DFT results

CaC2-III (C2/m) / DFT-LDA / conventional cell volume (Z = 4) 180.9 Å³ / volume per atom 15.07 Å³
monoclinic ScVAlAs (Pm) / GGA-PBE / conventional cell volume (Z = 2) 135.1 Å³
orthorhombic Cr₂NbN₃ (Immm) / vdW-DF-cx / conventional cell volume (12 atoms) 112.3 Å³
trigonal Ge₃C (P-3m1) / PET-OMat-S (machine-learned potential) / conventional cell volume 143.9 Å³ / number of formula units Z 2 / volume per atom 17.99 Å³
half-Heusler NbFeSb / r²SCAN / conventional cell volume (12 atoms) 208.0 Å³
monoclinic Ta₂Nb₃N₅ (C2/m) / SevenNet-l3i5 (machine-learned potential) / conventional cell volume 222.0 Å³ / number of formula units Z 2
cubic Pb₂CaMoO₆ (Fm-3m) / GGA-PBEsol / conventional cell volume 561.0 Å³ / number of formula units Z 4
half-Heusler HfNiSn / DFT-LDA / conventional cell volume 213.4 Å³ / number of formula units Z 4
cubic KAg₃Cl₄ (Pm-3m) / GGA-PBE / conventional cell volume (8 atoms) 191.2 Å³ / volume per atom 23.90 Å³
rhombohedral K₃WO₃F₃ (R3) / r²SCAN+rVV10 / conventional cell volume (hexagonal axes) 500.1 Å³ / number of atoms in the cell 30
rhombohedral CsClF₆ (R-3) / PBEsol+D3 / conventional cell volume (hexagonal axes, Z = 3) 397.8 Å³
rhombohedral InBiSe₂ (R-3m) / PET-OMAD-S+D3(BJ) (machine-learned potential) / conventional cell volume (hexagonal axes, 12 atoms) 312.5 Å³
tetragonal Ca₂LaInTe₄ (I4/mmm) / r²SCAN / conventional cell volume 551.7 Å³ / number of atoms in the cell 16 / volume per atom 34.48 Å³
monoclinic ordered Sc₀.₅Al₀.₅N (C2/m) / WC / conventional cell volume (16 atoms) 158.8 Å³
orthorhombic Li₂In₃Si₂Sb (Imm2) / r²SCAN / conventional cell volume 382.1 Å³ / number of atoms in the cell 16
triclinic Hf₂SnSTe₃Se₂ (P1) / r²SCAN+D3(BJ) / conventional cell volume (Z = 1) 265.4 Å³
TaWS4 (Amm2) / r²SCAN+rVV10 / conventional cell volume (Z = 2) 227.3 Å³ / volume per atom 18.94 Å³
Zn6S2TeSe3 (P1) / PET-MAD-S 1.6 (machine-learned potential) / conventional cell volume 270.1 Å³ / number of formula units Z 1
orthorhombic VCl₂ (Pmma) / HSE / conventional cell volume (Z = 2) 144.1 Å³
tetragonal Pb₂Si (I-4m2) / HSE / conventional cell volume 401.7 Å³ / number of formula units Z 4
cubic Ca₂Pd₆B (Fm-3m) / r²SCAN / conventional cell volume (36 atoms) 572.4 Å³ / volume per atom 15.90 Å³
rhombohedral Mg₂NCl (R-3m) / r²SCAN+rVV10 / conventional cell volume (hexagonal axes, 12 atoms) 165.7 Å³
monoclinic ZrVSe₄ (P2/m) / r²SCAN+rVV10 / conventional cell volume 137.8 Å³ / number of atoms in the cell 6
CsCl-type RhIn / SevenNet-l3i5 (machine-learned potential) / conventional cell volume (Z = 1) 34.13 Å³ / volume per atom 17.06 Å³